With DFT (r2SCAN), we obtain for Ba4PtAu (C2/m) a cell volume of 578.5 Å³, a number of formula units Z of 2 and a volume per atom of 48.20 Å³.
Calculations on Sc2Au2CuAg (I4/mmm) with hybrid DFT (HSE06) yield a cell volume (24 atoms) of 425.1 Å³.